Computed values

Ti3Mo2Pt intermetallic in P4/mmm, no. 123 by PBEsol+SOC → calculated band gap 0.0 eV